Simulation summary

4H-silicon carbide, Sr substitutional on Si, Wyckoff position 2a (0, 0, 0); r²SCAN with HSE06 band edges (remark: further charges may be stable); unpaired electrons (charge +2) 4; unpaired electrons (charge +1) 3; unpaired electrons (charge 0) 2; unpaired electrons (charge -1) 1; unpaired electrons (charge -2) 0.00
SrAg2GeS4 (space group I222); r²SCAN shifted to the HSE06 gap; refractive index at 589 nm (along a) 2.68; refractive index at 589 nm (along b) 2.64; refractive index at 589 nm (along c) 2.45